With DFT (r2SCAN), we obtain for Zr2TaPt (#123) a DOS at EF with SOC of 0.80 per eV per atom and a SOC-corrected cohesive energy of 6.47 eV/atom.

Calculations on TaNbWMo (#99) with DFT (r2SCAN) yield a formation energy from the elements of -0.12 eV/atom.

With hybrid DFT (HSE06), we obtain for SrHg2F8 (#82) a calculated min. direct gap of 2.26 eV and a calculated band gap including spin-orbit coupling of 2.21 eV.

With r²SCAN+rVV10, we obtain for Ag5MnCl12 (#12) an Ag 4d partial density of states at the Fermi level per eV per Ag atom of 0.26, a Mn 3d partial density of states at the Fermi level per eV per Mn atom of 0.070 and a Cl 3p partial density of states at the Fermi level per eV per Cl atom of 0.16.